{"compound": "AgCo7", "space_group": "P-6m2", "method": "DFT-HSE06", "remark": "doubtful: the cell isn't fully relaxed", "unit-cell volume [Å³]": 105.1, "number of atoms in the cell": 8, "volume per atom [Å³]": 13.13}
{"compound": "hexagonal Li₂Ca₃PdPb₃", "space_group": "P6̄m2, No. 187", "method": "DFT-r2SCAN", "unit-cell volume (Z = 1) [Å³]": 223.8, "volume per atom [Å³]": 24.87}
{"compound": "tetragonal HfZrSe₄", "space_group": "I4̄m2, No. 119", "method": "AM05", "unit-cell volume [Å³]": 308.5, "number of formula units Z": 2}
{"compound": "SrPdAl3", "space_group": "I4mm", "method": "DFT-r2SCAN", "unit-cell volume [Å³]": 208.9, "number of atoms in the cell": 10}
{"compound": "A15 Nb3Ge", "space_group": "Pm-3n", "method": "DFT-r2SCAN", "unit-cell volume [Å³]": 136.3, "number of atoms in the cell": 8, "volume per atom [Å³]": 17.04}
{"compound": "trigonal ZrP₂O₆H₂", "space_group": "P3̄m1, No. 164", "method": "r²SCAN+D3(BJ)", "unit-cell volume (11 atoms) [Å³]": 135.6}
{"compound": "orthorhombic Mg₂Sn₂STe₃", "space_group": "Pmmm, No. 47", "method": "DFT-PBEsol", "unit-cell volume [Å³]": 213.9, "number of formula units Z": 1}
{"compound": "ZrTiZn2", "space_group": "P4/mmm", "method": "DFT-r2SCAN", "unit-cell volume [Å³]": 66.96, "number of formula units Z": 1}